First-principles data

Task: estimate the optB88-vdW result for Ni2PdSn (Fm-3m).
Answer: volume of the conventional unit cell 229.8 Å³ and number of formula units Z 4

Q: What does PBE give for SnSiO3 (Pm-3m)?
A: The volume of the conventional unit cell is 51.12 Å³ and the number of formula units Z is 1.

Q: What does SOGGA11 give for ordered LiNi2As1.5P0.5 (Amm2)?
A: The volume of the conventional unit cell is 299.7 Å³, the number of atoms in the cell is 20 and the volume per atom is 14.99 Å³.

Q: What does r²SCAN+U+rVV10 give for cobalt oxyfluoride (CoOF) (Cm)?
A: The volume of the conventional unit cell is 67.98 Å³, the number of atoms in the cell is 6 and the volume per atom is 11.33 Å³.

Task: estimate the r²SCAN+rVV10 result for dithallium tritelluride (Tl2Te3) (C2/c).
Answer: volume of the conventional unit cell 667.2 Å³, number of atoms in the cell 20 and volume per atom 33.36 Å³

Q: What does r2SCAN give for Cr3Al (R-3m)?
A: The volume of the conventional unit cell (hexagonal axes, 24 atoms) is 318.5 Å³.

Q: What does PBEsol give for Cs2Zr9Ru12Al5Bi2 (P-4m2)?
A: The volume of the conventional unit cell is 588.3 Å³ and the number of atoms in the cell is 30.

Q: What does r2SCAN give for Na2TmTl5 (P4/mmm)?
A: The volume of the conventional unit cell (Z = 1) is 219.8 Å³.

Task: estimate the PBEsol result for TiPtSi (P-62m).
Answer: volume of the conventional unit cell 131.4 Å³ and number of formula units Z 3

Q: What does mBEEF give for MgZn2O3 (Imm2)?
A: The volume of the conventional unit cell (Z = 2) is 144.6 Å³.

Q: What does PBEsol give for Y2PtPdP2 (P-6m2)?
A: The volume of the conventional unit cell is 110.5 Å³, the number of atoms in the cell is 6 and the volume per atom is 18.41 Å³.

Q: What does r2SCAN give for CaEu2Zn2Ga (I4mm)?
A: The volume of the conventional unit cell is 609.2 Å³, the number of atoms in the cell is 24 and the volume per atom is 25.39 Å³.

Q: What does rigid-ion Morse (force field) give for SiGeO4 (C2)?
A: The volume of the conventional unit cell (36 atoms) is 482.9 Å³.

Task: estimate the MS-B86bl result for ZrRhPtAu (Pmmm).
Answer: volume of the conventional unit cell 64.76 Å³, number of formula units Z 1 and volume per atom 16.19 Å³

Q: What does PET-OMat-S (machine-learned potential) give for Ti5Te4 (I4/m)?
A: The volume of the conventional unit cell (18 atoms) is 392.6 Å³ and the volume per atom is 21.81 Å³.

Task: estimate the vdW-DF3-opt1 result for silver antimony telluride (AgSbTe2) (Cmmm).
Answer: volume of the conventional unit cell 218.7 Å³ and number of atoms in the cell 8